First-principles data

[r2SCAN meta-GGA] monoclinic Li4SeO5 (space group No. 15), (001) surface plane, slab thickness = 7.8 Å: surface formation energy = 0.71 J m-2
[r2SCAN meta-GGA] monoclinic K2CrO3(SO4) (space group No. 14): conduction-band effective mass = 25.00 mₑ
[r2SCAN meta-GGA] orthorhombic PtP2O6 (space group No. 53): electron Fröhlich coupling constant = 3.34, average LO phonon energy = 99 meV
[r2SCAN+U] orthorhombic PbCuHgO4 (space group No. 74): magnetic moment per atom = 0.00 Bohr magnetons per atom